Computed values

formula; space group; method; result
GdNiO3; R-3c; r²SCAN+U; "energy above hull 26 meV/atom; states at Fermi level 0.11 per eV per atom; unenhanced Sommerfeld coefficient 1.35 mJ/(mol K²); density 8.19 g/cm³"
Zr4RhCd; P4/mmm; DFT-r2SCAN; "energy above hull 0.0 meV/atom; cohesive energy 5.24 eV/atom; states at Fermi level 0.69 per eV per atom; unenhanced Sommerfeld coefficient 9.72 mJ/(mol K²); density 7.66 g/cm³"
ThRu2SiC; Cmcm; DFT-r2SCAN; "energy above hull 0.0 meV/atom; cohesive energy 6.84 eV/atom; states at Fermi level 0.37 per eV per atom; unenhanced Sommerfeld coefficient 4.30 mJ/(mol K²); density 9.97 g/cm³; formation energy with spin-orbit coupling -0.679 eV/atom"
Pt4B; I41/amd; DFT-r2SCAN; "energy above hull 93 meV/atom; cohesive energy 5.88 eV/atom; states at Fermi level 0.47 per eV per atom; unenhanced Sommerfeld coefficient 5.55 mJ/(mol K²); density 18.48 g/cm³; formation energy with spin-orbit coupling -0.066 eV/atom"
Ir4CuAl5; P4/mmm; DFT-r2SCAN; "energy above hull 29 meV/atom; cohesive energy 5.92 eV/atom; states at Fermi level 0.19 per eV per atom; unenhanced Sommerfeld coefficient 4.4 mJ/(mol K²); density 12.07 g/cm³; formation energy with spin-orbit coupling -0.861 eV/atom"
Ni5Pt4Au; P4/mmm; DFT-r2SCAN; "energy above hull 32 meV/atom; cohesive energy 5.02 eV/atom; states at Fermi level 1.02 per eV per atom; unenhanced Sommerfeld coefficient 24.1 mJ/(mol K²); density 15.87 g/cm³; formation energy with spin-orbit coupling -0.077 eV/atom"
BaAg4In2Al; R-3m; DFT-r2SCAN; "energy above hull 120 meV/atom; cohesive energy 2.90 eV/atom; states at Fermi level 0.34 per eV per atom; unenhanced Sommerfeld coefficient 6.32 mJ/(mol K²); density 7.29 g/cm³"
MgAg2Au2Ga; Pmc21; DFT-r2SCAN; "energy above hull 55 meV/atom; cohesive energy 3.09 eV/atom; states at Fermi level 0.27 per eV per atom; unenhanced Sommerfeld coefficient 3.90 mJ/(mol K²); density 11.08 g/cm³; formation energy with spin-orbit coupling -0.243 eV/atom"
Mn5FeGe3; P63/mcm; DFT-r2SCAN; "energy above hull 69 meV/atom; cohesive energy 3.71 eV/atom; states at Fermi level 0.59 per eV per atom; unenhanced Sommerfeld coefficient 12.51 mJ/(mol K²); density 7.32 g/cm³"
W2Co21B6; Fm-3m; DFT-r2SCAN; "energy above hull 23 meV/atom; cohesive energy 5.39 eV/atom; states at Fermi level 0.76 per eV per atom; unenhanced Sommerfeld coefficient 52.2 mJ/(mol K²); density 9.85 g/cm³; formation energy with spin-orbit coupling -0.131 eV/atom"
Pb2PtPuO6; C2/m; r²SCAN+U; "energy above hull 149 meV/atom; states at Fermi level 0.11 per eV per atom; unenhanced Sommerfeld coefficient 2.6 mJ/(mol K²); density 10.16 g/cm³; states at Fermi level with spin-orbit coupling 0.18 per eV per atom"
ZrPd3Al2; P4/mmm; DFT-r2SCAN; "energy above hull 48 meV/atom; cohesive energy 5.03 eV/atom; states at Fermi level 0.50 per eV per atom; unenhanced Sommerfeld coefficient 7.08 mJ/(mol K²); density 8.32 g/cm³"